Crystal	Symmetry	Theory	Result
Ba₃Ge₅	Cmcm	r2SCAN	superconducting gap parameter Δ 0.13 meV; London penetration depth λL 110 nm; SC coherence length (ξ) 400 nm; Sommerfeld constant γ including the electron-phonon factor (1 + λ) 12 mJ/(K² mol of formula units); N_↑(EF) + N_↓(EF) 0.43 per eV per atom; plasma energy ħω_p 2.2 eV
C₂OZr₃	C2/m	r2SCAN	superconducting gap parameter Δ 0.13 meV; London penetration depth λL 48 nm; SC coherence length (ξ) 750 nm; Sommerfeld constant γ including the electron-phonon factor (1 + λ) 5.4 mJ/(K² mol of formula units); N_↑(EF) + N_↓(EF) 0.27 per eV per atom; plasma energy ħω_p 4.9 eV
CoGaTh	P6̄2m	r2SCAN	superconducting gap parameter Δ 0.12 meV; London penetration depth λL 76 nm; SC coherence length (ξ) 410 nm; Sommerfeld constant γ including the electron-phonon factor (1 + λ) 6.8 mJ/(K² mol of formula units); N_↑(EF) + N_↓(EF) 0.65 per eV per atom; plasma energy ħω_p 3.2 eV
CoPTa₄	P4/mcc	r2SCAN	superconducting gap parameter Δ 0.030 meV; London penetration depth λL 120 nm; SC coherence length (ξ) 1200 nm; Sommerfeld constant γ including the electron-phonon factor (1 + λ) 8.1 mJ/(K² mol of formula units); N_↑(EF) + N_↓(EF) 0.41 per eV per atom; plasma energy ħω_p 2.0 eV
CaC2-type LuC2	I4/mmm	r2SCAN	superconducting gap parameter Δ 0.51 meV; relative spread of the superconducting gap 25 %; London penetration depth λL 34 nm; SC coherence length (ξ) 280 nm; Sommerfeld constant γ including the electron-phonon factor (1 + λ) 2.5 mJ/(K² mol of formula units); N_↑(EF) + N_↓(EF) 0.22 per eV per atom
S₃Sc₄	Cmmm	r2SCAN	superconducting gap parameter Δ 0.022 meV; London penetration depth λL 79 nm; SC coherence length (ξ) 2500 nm; Sommerfeld constant γ including the electron-phonon factor (1 + λ) 11 mJ/(K² mol of formula units); N_↑(EF) + N_↓(EF) 0.50 per eV per atom; plasma energy ħω_p 2.9 eV
Hf₃Te₂	I4/mmm	PBEsol + spin-orbit coupling	superconducting gap parameter Δ 0.016 meV; London penetration depth λL 78 nm; SC coherence length (ξ) 4100 nm; Sommerfeld constant γ including the electron-phonon factor (1 + λ) 6.8 mJ/(K² mol of formula units); N_↑(EF) + N_↓(EF) 0.42 per eV per atom; plasma energy ħω_p 3.0 eV
Hf2Zn	I4/mmm	r2SCAN	superconducting gap parameter Δ 0.093 meV; London penetration depth λL 55 nm; SC coherence length (ξ) 710 nm; Sommerfeld constant γ including the electron-phonon factor (1 + λ) 6.9 mJ/(K² mol of formula units); N_↑(EF) + N_↓(EF) 0.66 per eV per atom; plasma energy ħω_p 4.3 eV
Ca₂GaNi	R3m	r2SCAN	superconducting gap parameter Δ 0.15 meV; relative spread of the superconducting gap 140 %; London penetration depth λL 55 nm; SC coherence length (ξ) 440 nm; Sommerfeld constant γ including the electron-phonon factor (1 + λ) 12 mJ/(K² mol of formula units); N_↑(EF) + N_↓(EF) 0.82 per eV per atom
MoNbTi	P3m1	r2SCAN	superconducting gap parameter Δ 1.1 meV; relative spread of the superconducting gap 45 %; London penetration depth λL 51 nm; SC coherence length (ξ) 42 nm; Sommerfeld constant γ including the electron-phonon factor (1 + λ) 15 mJ/(K² mol of formula units); N_↑(EF) + N_↓(EF) 1.16 per eV per atom
Ge₅Rh₉Y₄	R3̄m	r2SCAN	superconducting gap parameter Δ 0.13 meV; relative spread of the superconducting gap 69 %; London penetration depth λL 70 nm; SC coherence length (ξ) 420 nm; Sommerfeld constant γ including the electron-phonon factor (1 + λ) 31 mJ/(K² mol of formula units); N_↑(EF) + N_↓(EF) 0.49 per eV per atom
niobium triselenide	P2₁/m	PBEsol	superconducting gap parameter Δ 0.092 meV; relative spread of the superconducting gap 200 %; London penetration depth λL 140 nm; SC coherence length (ξ) 570 nm; Sommerfeld constant γ including the electron-phonon factor (1 + λ) 2.5 mJ/(K² mol of formula units); N_↑(EF) + N_↓(EF) 0.18 per eV per atom
NiAs-type PtBi	P63/mmc	r2SCAN	superconducting gap parameter Δ 0.11 meV; London penetration depth λL 34 nm; SC coherence length (ξ) 1200 nm; Sommerfeld constant γ including the electron-phonon factor (1 + λ) 3.1 mJ/(K² mol of formula units); N_↑(EF) + N_↓(EF) 0.44 per eV per atom; plasma energy ħω_p 7.2 eV
Sn5Te6	R-3m	r2SCAN	superconducting gap parameter Δ 0.10 meV; London penetration depth λL 96 nm; SC coherence length (ξ) 600 nm; Sommerfeld constant γ including the electron-phonon factor (1 + λ) 15 mJ/(K² mol of formula units); N_↑(EF) + N_↓(EF) 0.39 per eV per atom; plasma energy ħω_p 2.5 eV
Al₄GeIr	I4₁/amd	r2SCAN	superconducting gap parameter Δ 0.037 meV; London penetration depth λL 47 nm; SC coherence length (ξ) 3200 nm; Sommerfeld constant γ including the electron-phonon factor (1 + λ) 5.2 mJ/(K² mol of formula units); N_↑(EF) + N_↓(EF) 0.26 per eV per atom; plasma energy ħω_p 5.0 eV
CuGe₂Zr	P4/nmm	r2SCAN	superconducting gap parameter Δ 0.10 meV; London penetration depth λL 51 nm; SC coherence length (ξ) 810 nm; Sommerfeld constant γ including the electron-phonon factor (1 + λ) 5.5 mJ/(K² mol of formula units); N_↑(EF) + N_↓(EF) 0.40 per eV per atom; plasma energy ħω_p 4.6 eV